Calculated properties

Crystal & Space group & Functional & Remark & Result \\
\hline
Ni2RhAl3 & P4/mmm & DFT-PBEsol & - & cell volume V 73.38 Å³; number of atoms in the cell 6 \\
Hf2ZrCN2 & P-3m1 & DFT-PBE & - & cell volume 72.77 Å³; number of atoms in the cell 6 \\
La₃NbO₄Br₆ & P6₃/m & r2SCAN+rVV10 & - & unit cell volume (28 atoms) 632.8 Å³ \\
MnCo₂Ni & Fm3̄m & DFT-r2SCAN & - & unit cell volume (16 atoms) 183.2 Å³ \\
ordered Mg₀.₂₅Zn₀.₇₅S & Pm & MACE-MPA-0 (machine-learned potential) & - & unit cell volume 167.8 Å³; number of atoms in the cell 8; volume per atom 20.97 Å³ \\
Rb₂Sb₂TeSe₃ & P1 & MACE-MPA-0 (machine-learned potential) & - & cell volume 321.1 Å³; number of formula units Z 1 \\
CaGa2Se4 & I422 & DFT-r2SCAN & - & volume of the unit cell (Z = 2) 355.3 Å³ \\
Sc₃Pd₂Zn₃Ga & P6̄ & MACE-MPA-0 (machine-learned potential) & - & conventional cell volume 157.6 Å³; number of atoms in the cell 9 \\
tetragonal BiOI & - & DFT-HSE06 & it relaxed far from the starting structure & cell volume 175.9 Å³; number of formula units Z 2 \\
CrHf₂CN₂ & P3̄m1 & DFT-r2SCAN & - & volume of the conventional unit cell (6 atoms) 66.06 Å³ \\
Pb5ZnS3Te3 & P3m1 & DFT-PBEsol & - & unit cell volume (Z = 1) 331.9 Å³; volume per atom 27.66 Å³ \\
Ta₄GaAlC₂ & P6̄m2 & DFT-PBEsol & - & cell volume V (8 atoms) 112.4 Å³ \\
Fe₂Co₆H & I4/mmm & DFT-r2SCAN & - & volume of the conventional unit cell (Z = 2) 182.9 Å³ \\
Pb₂MoWO₈ & I4̄ & DFT-PBE & - & volume of the conventional unit cell 374.9 Å³; number of atoms in the cell 24 \\
KF₃ & R3̄m & DFT-HSE06 & - & unit cell volume (hexagonal axes, 12 atoms) 186.1 Å³ \\
Pt & Fm-3m & DFT-r2SCAN & - & unit cell volume 61.31 Å³; number of atoms in the cell 4 \\